Calculations on the (112̄0) surface of Co1 La2 O6 Rh1 in R3̄ (8.4 Å film) with DFT-r2SCAN yield a magnetic moment of 0.40 μB/atom.
With r²SCAN+rVV10, we obtain for Ba2LaGaSe5 in Cmc21 a mean Bader charge (Ba) of 1.46 e, a mean Bader charge (La) of 1.83 e, a mean Bader charge (Ga) of 1.00 e and a mean Bader charge (Se) of -1.15 e.
Calculations on conduction electrons in Cu2 Nb8 O21 in C2/m with HSE06 + spin-orbit coupling yield a Seebeck coefficient at 900 K (doping 1e+18 per cm³) of -749 μV/K, a Seebeck coefficient at 900 K (doping 1e+19 per cm³) of -550 μV/K, a Seebeck coefficient at 900 K (doping 1e+20 per cm³) of -352 μV/K and a Seebeck coefficient at 900 K (doping 1e+21 per cm³) of -154 μV/K.
Calculations on N1 Na2 Ni1 in P3̄m1 (double counting: fixed, bands: r2scan, kelvin: 600) with r²SCAN+DMFT at 600 K with a fixed double counting, paramagnetic yield a paramagnet's gap by DMFT of 0.0 eV, a mass enhancement by DMFT of 1.38, an electronic heat capacity coefficient γ by DMFT, per formula unit of 3.6 mJ/(mol K²), a paramagnet's largest lasting local moment along one axis by DMFT of 0.12 μB and a largest instantaneous local moment along one axis by DMFT of 1.07 μB.
With r²SCAN+rVV10, we obtain for Ca5 Pu1 Te6 in C2/m a states at the Fermi level of 0.38 per eV per atom.
Calculations on NbCoB3 in Cmcm with DFT-r2SCAN yield a nearest neighbours (B–B) of 1.78 Å, a nearest neighbours (Co–B) of 1.99 Å and a nearest neighbours (Nb–B) of 2.39 Å.
With r²SCAN+rVV10, we obtain for C₇H₃Cl₂NO₄ in P1̄ a mean Bader charge (C) of 0.34 e, a mean Bader charge (H) of 0.32 e, a mean Bader charge (O) of -0.85 e, a mean Bader charge (N) of 0.39 e and a mean Bader charge (Cl) of -0.19 e.
Calculations on CaZn4 in I4/mmm with DFT-r2SCAN yield a resistivity at 300 K (a) of 12 μΩ cm and a resistivity at 300 K (c) of 14 μΩ cm.